Simulation summary

## SnGaI₂Cl in Cmcm, orthorhombic
r²SCAN+rVV10 results
effective hole mass parallel to a: 0.42 m_0
mh* along b: 0.47 m_0
c-axis hole effective mass: 0.92 m_0

## Pt₃MgSr₂As₄ in P4̄m2, tetragonal
HSE06 hybrid DFT results
calculated electronic band gap Eg with SOC included: 0.00 eV

## NpHgRbTe₃ in Cmcm, orthorhombic
r²SCAN+rVV10 results
per-atom electron population of the occupied Rb(4p) states: 6.0
band center ε_4p − E_VBM of occupied Rb states: -11.91 eV
per-atom electron population of the occupied Hg(5d) states: 9.9
band center ε_5d − E_VBM of occupied Hg states: -7.73 eV
per-atom electron population of the occupied Np(6d) states: 2.0
per-atom electron population of the occupied Np(5f) states: 4.2

## Pb₂GeSe₄O₁₂ in P2₁/c, monoclinic, at 300 K
r2SCAN meta-GGA results
frequency below which phonons contribute 50% of κL in 100 nm grains: 34 cm⁻¹
frequency below which phonons contribute 90% of κL in 100 nm grains: 194 cm⁻¹